Calculations on Ca2Pd2Pt (space group C2/c) with r²SCAN yield a reflectivity at 450 nm of 49 %, a reflectivity at 550 nm of 48 %, a reflectivity at 633 nm of 49 % and a reflectivity at 650 nm of 50 %.
With PBEsol, we obtain for LiIrSe2 (space group P-3m1) (at 4 GPa) a lattice constant a of 3.779 Å, a ρ of 8.876 g cm⁻³, an average nearest-neighbor distance ⟨d_NN⟩ of 2.532 Å and a mean Ir-site bond distance (CN = 8) of 2.546 Å.
With SevenNet-l3i5 (machine-learned potential), we obtain for a neutral Si vacancy (next to 4 Ge) in Ge7Si5C2 (space group R3m) (42-atom cell, from the pure elements) a formation enthalpy of 0.77 eV.
With r²SCAN, we obtain for Zr4C2O (space group C2/m) a N_4d(E_F) of Zr in states/(eV·Zr atom) of 0.51, a N_2p(E_F) of C in states/(eV·C atom) of 0.070 and a N_2p(E_F) of O in states/(eV·O atom) of 0.058.
With r2SCAN+U+rVV10, we obtain for Cr2XeF10 (space group P-1) an absolute value of the spin moment μ_S at the Cr site (SOC included) of 1.56 μB and a total spin moment (SOC included) of 2.00 μB per formula unit.
With r2SCAN with HSE06 band edges, we obtain for an oxygen vacancy defect in monoclinic strontium metaniobate (site 4e at 0.25 0.14 0.37, in the growth that favours it most) (remark: further charges may be stable) an E_f(q = +2, E_F = E_VBM) of -6.11 eV and an E_f(q = +1, E_F = E_VBM) of -2.04 eV.
Calculations on SrZnF4 (space group P2_1/c) with r²SCAN yield a bulk modulus B_0 of 77 GPa.
Calculations on TaNb6Ir (space group Cmmm) with r²SCAN yield a Drude plasma frequency of 6.00 eV, a v_F,rms of 5.73 ×10⁵ m/s, a ρ_0λ product of 8.46 ×10⁻¹⁶ Ω m², a lowest free-carrier plasma energy of 5.27 eV, a maximum Drude plasma frequency of 6.80 eV and a resistivity × MFP along the best axis of 6.82 ×10⁻¹⁶ Ω m².
Calculations on Ba2CuTeO6 (space group C2/m) (on the r2SCAN structure) with HSE06 yield a theoretical energy band gap of 3.47 eV.
Calculations on ordered In0.75Ga0.25Te (space group I-42m) with r2SCAN+rVV10 yield a real part of the relative permittivity at 633 nm of 21 and a dielectric loss factor ε″ at 633 nm wavelength of 6.9.
Calculations on NiPd3O6 (space group Pbam) with r2SCAN+U yield a ρ of 7.23 g cm⁻³ and an energy above the convex hull of competing phases of -24 meV atom⁻¹.
With r²SCAN, we obtain for MgRh6Ge4 (space group P-6m2) a Drude plasma frequency of 3.14 eV, a v_F,rms of 3.91 ×10⁵ m/s, a ρ_0λ product of 21.0 ×10⁻¹⁶ Ω m², a lowest free-carrier plasma energy of 2.90 eV, a maximum Drude plasma frequency of 3.58 eV and a resistivity × MFP along the best axis of 16.7 ×10⁻¹⁶ Ω m².
With r²SCAN, we obtain for Y2CoSi3 (space group P6/mmm) a mean net atomic charge of Y from Bader analysis of 1.70 e, a mean net atomic charge of Co from Bader analysis of -1.01 e and a mean net atomic charge of Si from Bader analysis of -0.80 e.
With r2SCAN+rVV10 with HSE06 band edges, we obtain for N on Te's site in CdZn3Te4 (space group P-43m) (in the growth that favours it most) a formation energy for E_F in the middle of the band gap of 1.91 eV.
With PET-OMAD-S (machine-learned potential), we obtain for CaY4 (space group I4/m) a Hill shear modulus of 18.32 GPa, a Hill Young's modulus E_H of 46.10 GPa, an elastic stiffness coefficient c11 of 51.95 GPa, an elastic stiffness coefficient c12 of 18.45 GPa, an elastic stiffness coefficient c13 of 24.70 GPa and an elastic stiffness coefficient c33 of 46.86 GPa.
Calculations on RbSrZnF6 (space group Imma) with r²SCAN yield a Sr NQCC (absolute value) of 62.4 MHz, a highest nuclear quadrupole resonance frequency of strontium of 10.4 MHz, an electric field gradient V_zz at Zn of -8.47 ×10²¹ V/m², a Zn quadrupolar asymmetry parameter η_Q of 0.03, a Zn NQCC (absolute value) of 25.0 MHz and a highest nuclear quadrupole resonance frequency of zinc of 7.50 MHz.
Calculations on CaNi4O8 (space group R-3m) with r2SCAN+U yield a C11 of 280 GPa, a C12 of 80.2 GPa, a C13 of 44.5 GPa, a C33 of 136 GPa, a C44 of 32.0 GPa and a C14 of -6.9 GPa.
Calculations on Mg4Sc2N (space group I4/mmm) with TM yield a volume per atom of 20.5 Å^3/atom.
With r2SCAN+rVV10, we obtain for Ba3Sr2Mg2Au4 (space group P-3m1) a theoretical E_g (with SOC) of 0.00 eV.
With r²SCAN, we obtain for CeTcPH (space group P4/nmm) a Drude plasma frequency of 2.42 eV, a v_F,rms of 2.21 ×10⁵ m/s, a ρ_0λ product of 21.6 ×10⁻¹⁶ Ω m², a lowest free-carrier plasma energy of 1.52 eV, a maximum Drude plasma frequency of 2.76 eV and a resistivity × MFP along the best axis of 17.7 ×10⁻¹⁶ Ω m².
With r2SCAN+U, we obtain for Rb3ZnNi2F9 (space group P-3m1) an electric field gradient V_zz at Zn of 0.00 ×10²¹ V/m², an electric field gradient V_zz at Ni of 0.007 ×10²¹ V/m², a Ni quadrupolar asymmetry parameter η_Q of 0.00, a Ni NQCC (absolute value) of 0.026 MHz and a highest nuclear quadrupole resonance frequency of nickel of 0.013 MHz.
With LDA, we obtain for a neutral Ca-on-Mg antisite (14-fold site) in CaMg6Cu6 (space group P6/mmm) (39-atom cell) a near-Fermi-level density of states (DOS, window half-width ≈ 0.4 eV) of 0.405 states/eV per atom.
Calculations on C2H4N2S2 (space group P21/c) (at 3 GPa) with r2SCAN+D3(BJ) yield a d_max from N to its first coordination shell of 1.033 Å and a ΔV/V_0 of -13.62 %.
With r2SCAN+U shifted to the HSE06 gap, we obtain for Cs2UCl6 (space group P-3m1) an E_onset (direct absorption, α = 1/μm) of 4.80 eV, a theoretical absorption edge offset above E_g of 1.61 eV, an E_onset (direct absorption, α = 10/μm) of 5.36 eV, a direct-transition absorption coefficient α(589 nm) of 0.00 per μm and a photovoltaic efficiency limit of a 0.5 μm film from direct optical transitions of 0.3 %.